BaCaPd2O6 (Amm2) by mBEEF -> volume of the unit cell (20 atoms) 250.8 Å³
α-sodium carbonate by DFT (r2SCAN) -> volume of the unit cell 143.7 Å³, number of atoms in the cell 12
tetragonal SnZn$_4$Te$_5$ (I4/mmm) by hybrid DFT (HSE06) -> volume of the unit cell 506.4 Å³, number of atoms in the cell 20
orthorhombic TiZr$_2$HfN$_2$ (Amm2) by DFT-PBEsol -> volume of the unit cell (12 atoms) 175.7 Å³
orthorhombic ZrHfSi$_2$ (Pmc2$_1$) by SevenNet-0 (machine-learned potential) -> volume of the unit cell 140.0 Å³, number of atoms in the cell 8
monoclinic VAg$_2$PO$_6$ (C2/m) by MACE-MPA-0 (machine-learned potential) -> volume of the unit cell 533.2 Å³, number of formula units Z 4
monoclinic Ga$_5$Al$_3$As$_7$Sb (Pm) by GFN1-xTB (tight binding) -> volume of the unit cell 379.0 Å³, number of formula units Z 1
triclinic MnTi$_7$O$_{40}$S$_8$ (P1) by DFT (r2SCAN) -> volume of the unit cell 723.0 Å³, number of atoms in the cell 56